Calculated properties

At the HSE06 with spin-orbit coupling level, Ag2 O2 Pd1 (space group Immm, No. 71) shows an excess of the least direct gap over the band gap by HSE06 with spin-orbit coupling of 1.16 eV and a narrowing of HSE06's band gap by spin-orbit coupling of 0.02 eV.